r2SCAN run on cubic Co10GaB3 (cobalt gallium boride) (space group Fm-3m) finished: electronic DOS at the Fermi energy = 0.92 per eV per atom
r2SCAN run on orthorhombic Ca2Co(CN)2 (space group Ibam) finished: electronic DOS at the Fermi energy = 0.26 per eV per atom
r2SCAN run on tetragonal intermetallic CaMg2Rh2 (space group P4/mbm) finished: electronic DOS at the Fermi energy = 0.27 per eV per atom
r2SCAN run on orthorhombic Zr3RhPt2Zn2Al (space group Amm2) finished: electronic DOS at the Fermi energy = 0.57 per eV per atom